## B3 BeTe
B3LYP results
remark: of the electrons alone, at long wavelengths
n: 2.56
birefringence: 0.000
lab value: refractive index 2.65 (at 589 nm)

## CaPd3Te (P21/m)
r2SCAN results
volume: 20 Å³/atom

## Li₂ZnN₂H₂ (Pbcn, orthorhombic)
r2SCAN results
nearest-neighbour bond length d(N–H): 1.02 angstrom
nearest-neighbour bond length d(Li–N): 1.99 angstrom
nearest-neighbour bond length d(Zn–N): 2.04 angstrom

## Nd₃Si₂O₈Cl (C2/c, monoclinic)
r2SCAN results
elastic stiffness C44: 58.6 GPa
elastic stiffness C55: 55.0 GPa
elastic stiffness C66: 51.3 GPa
elastic stiffness C15: -22.1 GPa
elastic stiffness C25: -7.5 GPa
elastic stiffness C35: -8.5 GPa

## MoW₂Ru₉ (P3̄m1, trigonal)
PBEsol results
density of states within about 0.4 eV of the Fermi energy: 0.891 states/eV per atom
Hill-averaged shear modulus GH: 187.0 GPa
Young's modulus (Voigt–Reuss–Hill average): 473.2 GPa
c11: 625.8 GPa
c12: 213.0 GPa
c13: 170.5 GPa

## Sr2RhZn2 (C2/m)
r2SCAN results
elastic stiffness C11: 49.7 GPa
elastic stiffness C12: 24.5 GPa
elastic stiffness C13: 24.2 GPa
elastic stiffness C22: 63.7 GPa
elastic stiffness C23: 38.4 GPa
elastic stiffness C33: 73.5 GPa

## Al₂Se₃S₂ (Cm, monoclinic), -1% [010] uniaxial strain
r²SCAN0 results
calculated minimum vertical band gap: 3.839 eV

## Sr2Cu2HfSe5 (C2/m)
MACE-MPA-0 (machine-learned potential) results
lowest ω_opt(Γ) (< 0 if imaginary): 38.22 1/cm

## BaCa (Cmmm), on the lattice of BaSr
PBEsol results
density of states within about 0.2 eV of the Fermi energy: 1.297 states/eV per atom
avg. Fermi velocity vF: 2.693 10⁵ m/s
direction-averaged Drude plasma frequency: 2.358 eV
(ρλ)_avg over directions: 30.13 10⁻¹⁶ Ω m²

## Ti₄NbN₄ (P3m1, trigonal)
r2SCAN results
shear modulus G: 155 GPa
elastic modulus: 390 GPa

## AuInO₂ (R3̄m, rhombohedral)
r²SCAN + spin-orbit coupling results
remark: The undoped crystal's own electrons and holes change the coefficient by 10 μV/K or more up to 10¹⁸ per cm³ at 300 K, up to 10²⁰ at 600 K and up to 10²⁰ at 900 K, and the second set's often at heavier doping and lower temperature too. Those values hang on the gap, and on giving electrons and holes the same relaxation time. r2SCAN usually makes a gap too narrow. HSE06 gives these bands a gap of 0.95 eV
a-axis electrical conductivity per relaxation time σ/τ of the undoped material at 300 K: 0.084 ×10¹⁸ per Ω m s
a-axis electrical conductivity per relaxation time σ/τ of the undoped material at 600 K: 1.5 ×10¹⁸ per Ω m s
a-axis electrical conductivity per relaxation time σ/τ of the undoped material at 900 K: 4.8 ×10¹⁸ per Ω m s
c-axis electrical conductivity per relaxation time σ/τ of the undoped material at 300 K: 0.047 ×10¹⁸ per Ω m s
c-axis electrical conductivity per relaxation time σ/τ of the undoped material at 600 K: 0.91 ×10¹⁸ per Ω m s
c-axis electrical conductivity per relaxation time σ/τ of the undoped material at 900 K: 3.0 ×10¹⁸ per Ω m s

## Ba2SrTeO6 (R-3), Ba vacancy, in the growth that favours it most
r²SCAN with HSE06 band edges results
remark: further charges may be stable
defect formation energy at mid-gap: 0.22 eV

## Pd₃Ta₂S₈ (P3̄m1, trigonal)
PBEsol results
remark: doubtful: it includes the strain energy of another functional's geometry
E_f: -0.6 eV atom⁻¹

## B2 FeSi, +0.5% (111) biaxial strain
vdW-DF3-opt2 results
strain energy Es: 0.589 meV atom⁻¹
mean biaxial stress (tension positive): 1.859 GPa

## HfTiCu2Ge4 (P4mm)
r2SCAN results
electric field gradient (EFG) Vzz at hafnium nuclei: 1.75 ×10²¹ V/m²
EFG asymmetry (Hf): 0.00
absolute value of the nuclear quadrupole coupling constant of hafnium: 142 MHz
highest zero-field quadrupole resonance frequency of the Hf nuclei: 30.5 MHz
electric field gradient (EFG) Vzz at titanium nuclei: -1.16 ×10²¹ V/m²
EFG asymmetry (Ti): 0.00

## NiZn₂Si₂ (C2/m, monoclinic)
r2SCAN results
volume: 14 Å³/atom